DFT results

crystal; space group; case; theory; remark; result
CrRh5; P-62m; (10-10) surface, 16.0 Å film; hybrid DFT (HSE06); doubtful: it includes the strain energy of another functional's geometry; surface energy σ 2.75 J/m2
RbLaMgTe₃; Cmcm, orthorhombic; -; r2SCAN+rVV10; -; "n(Rb 4p) per atom summed over filled states 6.0; DOS-weighted average of E − E_VBM over occupied Rb 4p states -10.75 eV; n(La 5d) per atom summed over filled states 1.9; n(La 4f) per atom summed over filled states 0.2; DOS-weighted average of E − E_VBM over occupied La 4f states -0.71 eV; n(Te 5s) per atom summed over filled states 1.8"
Ti₂MnPt₂CuIn₂; P4̄m2, tetragonal; -; DFT (r2SCAN); -; "density of states N(E) averaged over approximately E_F ± 0.2 eV 0.645 states/eV per atom; spin polarization near E_F -42.25 %; largest local magnetic moment (spin contribution) 3.963 μ_B"
NaMg₄Pd₅; P4/mmm, tetragonal; -; DFT (r2SCAN); -; bulk resistivity times mean free path along the axis where the product is largest 16.9 ×10⁻¹⁶ Ω m²
La2MgIr4Si3; P-4m2; -; DFT (r2SCAN); -; "plasma frequency 3.71 eV; √⟨v_F²⟩ 3.62 ×10⁵ m/s; ρ_0 × λ 14.8 ×10⁻¹⁶ Ω m²; lowest free-carrier plasma energy 3.28 eV; largest principal plasma frequency 3.91 eV; electrical resistivity times electron mean free path (ρ·λ) for transport along the best axis 13.7 ×10⁻¹⁶ Ω m²"
KMn₂Cr₃Te₈; C2/m, monoclinic; -; r2SCAN+rVV10; -; "n(K 3p) per atom summed over filled states 6.0; band center ε_3p − E_F of occupied K states -14.76 eV; n(Mn 3d) per atom summed over filled states 5.4; band center ε_3d − E_F of occupied Mn states -3.39 eV; n(Cr 3d) per atom summed over filled states 4.9; band center ε_3d − E_F of occupied Cr states -2.12 eV"
MgPtAu2O4; P2/m; temperature: 300, grain: 20, mass of: Mg, mass: 195.1; Boltzmann equation in r2SCAN, with Mg's mass set to 195.1; -; "relative coherence contribution to the lattice thermal conductivity at room temperature (BTE, r2SCAN, one element's mass changed) 0.46 %; four-phonon contribution to the total scattering rate of heat-carrying phonons at room temperature with one element's mass modified (BTE, r2SCAN) 15.0 %; phonon mean free path at 50% cumulative lattice thermal conductivity at room temperature (BTE, r2SCAN, one element's mass changed) 89.8 nm; r2SCAN phonon thermal conductivity in the a direction at room temperature from Boltzmann transport theory with one element's mass artificially altered 10.80 W m⁻¹ K⁻¹; b-direction κ_ph at room temperature from the Peierls–Boltzmann equation at the r²SCAN level, with one element assigned a different atomic mass 21.41 W m⁻¹ K⁻¹; c-axis lattice thermal conductivity at room temperature from the Boltzmann transport equation in r2SCAN with the atomic mass of one element altered 23.52 W m⁻¹ K⁻¹"
CsK₂SbI₆; R3, rhombohedral; -; r2SCAN+rVV10; -; "mean Bader atomic volume of cesium 41.1 Å³; mean Bader atomic volume of potassium 23.1 Å³; mean Bader atomic volume of antimony 23.5 Å³; mean Bader atomic volume of iodine 57.3 Å³"
La₄C₅Cl₂; C2/m, monoclinic; -; DFT (r2SCAN); -; enthalpy of formation -1.04 eV atom⁻¹
Sr2MgAg3Ge4; P-4m2; -; DFT (r2SCAN); -; "n(Ag 4d) per atom summed over filled states 9.8; band center ε_4d − E_F of occupied Ag states -5.16 eV; n(Ge 4s) per atom summed over filled states 1.7; band center ε_4s − E_F of occupied Ge states -8.19 eV; n(Ge 4p) per atom summed over filled states 3.5; band center ε_4p − E_F of occupied Ge states -2.31 eV"
Ni₂RuRh₅; I4/mmm, tetragonal; -; DFT (r2SCAN); -; "Im ε_inter at ħω = 3 eV 17; Im ε_inter at ħω = 5 eV 4.6"
ZnP₂S₆; C2/c, monoclinic; native S interstitial; r2SCAN with HSE06 band edges; further charges may be stable; "(−/0) level relative to the valence band maximum 2.27 eV; (−/0) level's depth below the conduction band minimum 0.78 eV; (2−/−) level relative to the valence band maximum 2.92 eV; (2−/−) level's depth below the conduction band minimum 0.13 eV"
Zr₂NbIr₂; Immm, orthorhombic; on the lattice of Zr2NbCo2; hybrid DFT (HSE06); -; density of states N(E) averaged over approximately E_F ± 0.2 eV 0.583 states/eV per atom
Mg₂TaN₃; C2/m, monoclinic; p-type transport; r2SCAN+SOC; -; "maximum S²σ/τ at room temperature 13 ×10¹⁰ W/(m K² s); maximum S²σ/τ at 600 K 39 ×10¹⁰ W/(m K² s); maximum S²σ/τ at 900 K 63 ×10¹⁰ W/(m K² s)"
starkeyite (MgSO₄·4H₂O); -; -; r2SCAN+rVV10; -; "abs(C_Q) for S 1.54 MHz; position of the highest-frequency peak in the sulfur NQR spectrum 0.865 MHz"
C₂₅H₂₇N₃O₄; P1, triclinic; -; r2SCAN+rVV10; -; CBM effective mass 10.00 m0